{"compound": "La4SbAsSe2", "space_group": "P2/m", "method": "r2SCAN+rVV10", "occupied Se 4p band centre relative to EF [eV]": -4.25}
{"compound": "La5Ge2Bi2", "space_group": "Cmce", "method": "r2SCAN+rVV10", "occupied Ge 4p band centre relative to EF [eV]": -1.73, "number of electrons in occupied 6s states per Bi atom": 1.6, "occupied Bi 6s band centre relative to EF [eV]": -10.79, "number of electrons in occupied 6p states per Bi atom": 3.7, "occupied Bi 6p band centre relative to EF [eV]": -2.33}
{"compound": "YbCaSbI", "space_group": "R3m", "method": "r2SCAN+rVV10", "occupied Sb 5p band centre relative to EF [eV]": -2.38, "number of electrons in occupied 5p states per I atom": 5.4, "occupied I 5p band centre relative to EF [eV]": -5.50}
{"compound": "GaTi3VSe8", "space_group": "R3m", "method": "r²SCAN", "occupied V 3d band centre relative to EF [eV]": -1.69, "number of electrons in occupied 4p states per Se atom": 4.5, "occupied Se 4p band centre relative to EF [eV]": -3.31}
{"compound": "BiLa4Sb2Te", "space_group": "P2/m", "method": "r2SCAN+rVV10", "occupied Te 5s band centre relative to EF [eV]": -11.96, "number of electrons in occupied 5p states per Te atom": 4.5, "occupied Te 5p band centre relative to EF [eV]": -3.72}
{"compound": "La4SiPS2", "space_group": "P2/m", "method": "r2SCAN+rVV10", "occupied P 3p band centre relative to EF [eV]": -2.39, "number of electrons in occupied 3p states per S atom": 4.6, "occupied S 3p band centre relative to EF [eV]": -4.15}
{"compound": "UCuAs2", "space_group": "P4/nmm", "method": "r²SCAN", "occupied As 4s band centre relative to EF [eV]": -11.41, "number of electrons in occupied 4p states per As atom": 3.5, "occupied As 4p band centre relative to EF [eV]": -3.66}
{"compound": "In2Cs2Br5", "space_group": "Ima2", "method": "r2SCAN+rVV10", "occupied Br 4p band centre relative to EF [eV]": -3.79}
{"compound": "Ag3Bi2GeTe6", "space_group": "C2/m", "method": "r2SCAN+rVV10", "occupied Ge 4s band centre relative to EF [eV]": -7.47, "number of electrons in occupied 4p states per Ge atom": 2.2, "number of electrons in occupied 5s states per Te atom": 1.8, "occupied Te 5s band centre relative to EF [eV]": -11.15, "number of electrons in occupied 5p states per Te atom": 4.4, "occupied Te 5p band centre relative to EF [eV]": -2.74}